First-principles data

monoclinic Cs₂RbPuCl₆ (P2₁/c)
functional: r²SCAN+rVV10
hull distance: 23 meV per atom
cohesive energy: 3.82 eV per atom
density ρ: 3.69 g/cm^3
formation energy per atom including spin-orbit coupling: -2.416 eV per atom

tetragonal BaCa₄Zn (P4/mmm)
functional: r²SCAN
local magnetic moment on Ba: -0.03 Bohr magnetons
local magnetic moment on Zn: 0.07 Bohr magnetons

monoclinic LaBiS₃ (P2₁/m), positive charge carriers (holes)
functional: HSE06 + spin-orbit coupling
maximum S²σ/τ at 300 K: 9.9 ×10¹⁰ W/(m K² s)
maximum S²σ/τ at 600 K: 18 ×10¹⁰ W/(m K² s)
maximum S²σ/τ at 900 K: 24 ×10¹⁰ W/(m K² s)

LaZrF7 (P21)
functional: r²SCAN
rms vibrational amplitude of lanthanum along a single axis at T = 0 K: 0.034 Å
rms vibrational amplitude of zirconium along a single axis at T = 0 K: 0.036 Å
rms vibrational amplitude of fluorine along a single axis at T = 0 K: 0.075 Å

ZrInSb2 (Amm2), (010) surface, 5.9 Å film
functional: HSE
workfunction: 4.20 eV

amorphous Al32Zn25P23B20 oxide
functional: r²SCAN+rVV10
remark: a learned potential made the glass
electronic dielectric constant εel: 2.59
static relative permittivity: 6.63

MnNiPtAl (I-4m2)
functional: r²SCAN + spin-orbit coupling
spin contribution to the magnetization: 1.00 T

Cu2(OH)3Cl (Pnma)
functional: r²SCAN
rms displacement of H along the a axis at 298 K: 0.160 Å
r.m.s. amplitude of vibration of hydrogen parallel to the b axis at 298 K: 0.147 Å
root mean square atomic displacement (H, ∥ c, 298 K): 0.172 Å
rms displacement of Cl along the a axis at 298 K: 0.110 Å
r.m.s. amplitude of vibration of chlorine parallel to the b axis at 298 K: 0.127 Å
root mean square atomic displacement (Cl, ∥ c, 298 K): 0.126 Å